First-principles data

KNa2POS3 in Cm
functional: HSE06
calculated energy gap: 4.26 eV

Hf2CO in I41/amd
functional: HSE06
calculated energy gap: 0.00 eV

V4Mo in R-3m, at 8 GPa
functional: HSE06
calculated energy gap: 0.00 eV

rubidium zirconium tungsten oxide (Rb2ZrW3O12) in C2
functional: HSE06
calculated energy gap: 4.41 eV